crystal  space group  method  remark  result
gray As  R-3m  PET-OMat-S (machine-learned potential)  -  unit cell volume (hexagonal axes) 135.4 Å³; number of atoms in the cell 6
FeBi2  Pnnm  HSE06  doubtful: the cell isn't fully relaxed  unit-cell volume (6 atoms) 156.6 Å³; volume per atom 26.09 Å³
Gd₃AuCu₂  #227  PBE+U  -  cell volume V 2150 Å³; number of formula units Z 16; volume per atom 22.40 Å³
Tl₃NSe₃  #160  PET-MAD-S 1.6 (machine-learned potential)  -  unit cell volume (hexagonal axes, 21 atoms) 555.9 Å³